Simulation summary

[SevenNet-0 (machine-learned potential)] NbZrCrN3 [I4mm, tetragonal] (remark: not the ground state): unit cell volume = 128.8 Å³, number of atoms in the cell = 12, volume per atom = 10.73 Å³
[r2SCAN meta-GGA] K2SiP2 [Ibam]: unit cell volume = 543.2 Å³, number of atoms in the cell = 20
[r2SCAN+rVV10] Tl2Cu2SnS4 [Ibam, orthorhombic]: cell volume V (36 atoms) = 805.3 Å³
[MACE-MPA-0+D3(BJ) (machine-learned potential)] CsTlBrF2 [Imm2, orthorhombic]: unit-cell volume = 556.1 Å³, number of atoms in the cell = 20
[r2SCAN+rVV10] Sc2SbSe [Pmmn, orthorhombic]: unit cell volume = 184.8 Å³, number of formula units Z = 2, volume per atom = 23.10 Å³
[optB88-vdW] cubic perovskite CaRuO3 (remark: doubtful): cell volume (5 atoms) = 59.36 Å³
[r2SCAN meta-GGA] ZrV5Sn2 [P-4m2, tetragonal]: unit cell volume (Z = 1) = 130.1 Å³, volume per atom = 16.26 Å³
[r2SCAN meta-GGA] PtVB5P6O26 [P2]: unit cell volume = 446.5 Å³, number of atoms in the cell = 39
[SevenNet-l3i5+D3(BJ) (machine-learned potential)] B3 BeSe: volume of the conventional unit cell = 134.1 Å³, number of atoms in the cell = 8
[MACE-MPA-0+D3(BJ) (machine-learned potential)] BaGa2B2O7 [R32, rhombohedral]: volume of the conventional unit cell (hexagonal axes) = 574.4 Å³, number of formula units Z = 3
[r2SCAN meta-GGA] HfRhP [F-43m, cubic]: unit cell volume = 208.6 Å³, number of formula units Z = 4, volume per atom = 17.39 Å³
[r2SCAN+U] γ′-V2O5 [Pnma]: unit cell volume (Z = 4) = 385.8 Å³, volume per atom = 13.78 Å³
[HISS] MnNi2Al [Fm-3m]: cell volume (Z = 4) = 199.3 Å³
[DFT (PBEsol)] Nb3In [P4/mmm, tetragonal]: unit-cell volume = 73.42 Å³, number of formula units Z = 1
[DFT (PBE)] Cs2PbGeI6 [P4/m]: volume of the unit cell (10 atoms) = 471.3 Å³, volume per atom = 47.13 Å³
[MACE-MPA-0 (machine-learned potential)] rhombohedral GeSe: unit-cell volume (hexagonal axes) = 141.0 Å³, number of formula units Z = 3, volume per atom = 23.50 Å³
[PET-MAD-S 1.6 (machine-learned potential)] Hg4S3Se [P3m1, trigonal]: cell volume (8 atoms) = 216.2 Å³
[PET-OMat-S (machine-learned potential)] FePt [Pmma, orthorhombic]: unit cell volume = 51.72 Å³, number of formula units Z = 2, volume per atom = 12.93 Å³
[PET-OMat-S+D3(BJ) (machine-learned potential)] InGa2AlS6 [R3, rhombohedral]: volume of the conventional unit cell (hexagonal axes) = 562.8 Å³, number of formula units Z = 3, volume per atom = 18.76 Å³
[N12] Ta3W2Mo [P2/m]: conventional cell volume (6 atoms) = 99.26 Å³
[r2SCAN meta-GGA] Li3BN2 [C2/m, monoclinic]: cell volume = 110.5 Å³, number of formula units Z = 2, volume per atom = 9.210 Å³
[r2SCAN meta-GGA] MgCd2Te3 [Cc]: cell volume (Z = 4) = 833.1 Å³
[r2SCAN+SOC] MgPb3Se3Te [R3m, rhombohedral]: unit cell volume (hexagonal axes, Z = 3) = 774.8 Å³, volume per atom = 32.28 Å³
[r2SCAN+U] ZnNi2O4 [I41/amd, tetragonal]: unit cell volume (28 atoms) = 276.1 Å³, volume per atom = 9.860 Å³
[r2SCAN+rVV10] Sb5Se [Imm2, orthorhombic]: cell volume V = 348.0 Å³, number of atoms in the cell = 12
[r2SCAN+rVV10] AuNbSbTe4 [R3m, rhombohedral]: cell volume V (hexagonal axes, 21 atoms) = 587.6 Å³
[r2SCAN meta-GGA] KFe12Sb6 [P-31m, trigonal]: unit cell volume (19 atoms) = 339.2 Å³
[r2SCAN meta-GGA] Ag2FeO4 [Fddd, orthorhombic]: unit-cell volume = 743.1 Å³, number of formula units Z = 8
[PET-OMAD-S (machine-learned potential)] Pb3Se2Te [P-3m1, trigonal]: volume of the unit cell (6 atoms) = 180.1 Å³, volume per atom = 30.02 Å³
[HISS] Rb2NaNbSe4 [I-42m]: volume of the conventional unit cell = 519.6 Å³, number of atoms in the cell = 16
[DFT (PBEsol)] In5PAs4 [R3m, rhombohedral]: conventional cell volume (hexagonal axes) = 828.7 Å³, number of atoms in the cell = 30
[B3LYP] Ba7ScW8O32 [P1, triclinic]: unit cell volume = 827.5 Å³, number of formula units Z = 1, volume per atom = 17.24 Å³